Computed values

Formula	Space group	Case	Method	Remark	Result	experimental value
rhombohedral HfTi$_2$MnCo$_8$	R3m	-	r²SCAN	-	ΔE$_{hull}$ 41 meV/atom; crystal binding energy relative to isolated atoms 4.97 eV atom⁻¹; electronic DOS g(E$_F$) 0.79 per eV per atom; unenhanced Sommerfeld coefficient γ 22.2 mJ/(mol K²); calculated density 8.76 g/cm3; SOC-corrected formation energy -0.246 eV atom⁻¹	-
tetragonal Co$_5$Al$_4$Ge	P4/mmm	-	PBEsol+DMFT	-	linear specific heat coefficient γ 25.15 mJ/(mol K²)	-
hexagonal Ca$_6$RhAu$_2$	P$\bar{6}$2m	-	r²SCAN	-	ΔE$_{hull}$ 0.0 meV/atom; crystal binding energy relative to isolated atoms 3.32 eV atom⁻¹; electronic DOS g(E$_F$) 0.39 per eV per atom; unenhanced Sommerfeld coefficient γ 8.28 mJ/(mol K²); calculated density 5.01 g/cm3; SOC-corrected formation energy -0.572 eV atom⁻¹	-
tetragonal HfRh$_4$Ga$_3$	P4/mmm	-	r²SCAN	-	ΔE$_{hull}$ 2 meV/atom; crystal binding energy relative to isolated atoms 5.43 eV atom⁻¹; electronic DOS g(E$_F$) 0.35 per eV per atom; unenhanced Sommerfeld coefficient γ 6.64 mJ/(mol K²); calculated density 11.51 g/cm3; SOC-corrected formation energy -0.850 eV atom⁻¹	-
SmAlO3	Pnma	-	r2SCAN, quasi-harmonic to first order, at constant pressure, with the electrons' part, if any	-	heat capacity at constant pressure at room temperature (r2SCAN) 92.5 J/(mol K)	-
a-(ZnO)$_{0.494}$(Ga$_2$O$_3$)$_{0.176}$(SnO$_2$)$_{0.165}$(WO$_3$)$_{0.165}$	-	-	r2SCAN+rVV10	a learned potential made the glass	vibrational entropy (300 K) 2.55 k_B per atom; zero-point energy 67.2 meV/atom	-
tetragonal RhAl$_8$(110)	I4/mmm	11.9 Å film	PBEsol+DMFT	-	linear specific heat coefficient γ 11.457 mJ/(mol K²)	-
α-MgH$_2$	-	-	r²SCAN	-	phonon entropy S$_{ph}$(50 K) 0.9 J/(mol K); phonon entropy S$_{ph}$(100 K) 6.0 J/(mol K); phonon entropy S$_{ph}$(200 K) 18.6 J/(mol K); phonon entropy S$_{ph}$(298 K) 30.0 J/(mol K); phonon entropy S$_{ph}$(600 K) 61.5 J/(mol K); phonon entropy S$_{ph}$(1000 K) 92.7 J/(mol K)	standard entropy 31.09 J/(mol K) (298.15 K)
Ag2HgSiTe4	I-42m	-	r²SCAN	-	orientation-averaged linear thermal expansion coefficient α$_L$(300 K) 8.087 ppm/K; heat-capacity-weighted average of the mode Grüneisen parameters at room temperature 0.853; heat capacity C$_p$ at room temperature 192.96 J/(mol K); entropy at 298.15 K 375.76 J/(mol K)	-
orthorhombic Cs$_3$TaS$_4$	Pnma	-	r2SCAN+rVV10	-	phonon entropy S$_{ph}$(50 K) 79.2 J/(mol K); phonon entropy S$_{ph}$(100 K) 164.0 J/(mol K); phonon entropy S$_{ph}$(200 K) 274.4 J/(mol K); phonon entropy S$_{ph}$(298 K) 347.2 J/(mol K); phonon entropy S$_{ph}$(600 K) 481.6 J/(mol K); phonon entropy S$_{ph}$(1000 K) 582.4 J/(mol K)	-
orthorhombic Rh$_3$Ge$_2$	Cmcm	-	r²SCAN	-	ΔE$_{hull}$ 34 meV/atom; crystal binding energy relative to isolated atoms 5.30 eV atom⁻¹; electronic DOS g(E$_F$) 0.55 per eV per atom; unenhanced Sommerfeld coefficient γ 6.45 mJ/(mol K²); calculated density 10.33 g/cm3	-
LaTcRhSi2	I-4m2	-	r²SCAN	-	ΔE$_{hull}$ 0.0 meV/atom; crystal binding energy relative to isolated atoms 5.94 eV atom⁻¹; electronic DOS g(E$_F$) 0.46 per eV per atom; unenhanced Sommerfeld coefficient γ 5.45 mJ/(mol K²); calculated density 7.28 g/cm3	-